First-principles data

formula  space group  case  functional  result  measured
MnNbTa  I4mm  -  DFT-r2SCAN  average volume per atom 16 Å³ per atom  -
Al2EuSe4  Cccm  -  r2SCAN+rVV10  modulus of rigidity (G) 24.3 GPa; E 60.2 GPa; Poisson's ratio ν 0.24; calculated density 4.78 g/cm³; inverse volume compressibility 36.7 GPa; universal anisotropy 0.49  Al2EuSe4 (orthorhombic): density = 4.75 g/cm³ (X-ray density)
sylvanite (AgAuTe4)  -  (21-2)-oriented surface, Te termination above Te and Ag2Au2Te4  r2SCAN+rVV10  work function Φ 4.9 eV  -
GeSbZr  P4/nmm  (100)-oriented surface, a half-occupied layer of GeSbZr termination above GeSbZr  DFT-r2SCAN  E_surf 1.3 J/m²  -
Cd3MgS3Se  P3m1  -  DFT-r2SCAN  calculated density 4.361 g/cm³; mean NN distance 2.526 Å; unit-cell parameter a 4.171 Å; unit-cell parameter c 13.56 Å; ⟨d⟩ from the Mg site to its 4 NNs 2.490 Å  -
Cl7K3Si  P4/mbm  -  SevenNet-l3i5 (machine-learned potential)  average volume per atom 29 Å³ per atom  -
Ag3LiO6Ru2  C2/m  -  DFT-r2SCAN  Fermi-level density of states 0.11 per eV per atom  -
BaGa3Ru2  Cmcm  -  DFT-r2SCAN  partial DOS of Ba 5d states at E_F per eV and Ba atom 0.42; partial DOS of Ru 4d states at E_F per eV and Ru atom 0.91; partial DOS of Ga 4s states at E_F per eV and Ga atom 0.022; partial DOS of Ga 4p states at E_F per eV and Ga atom 0.26  -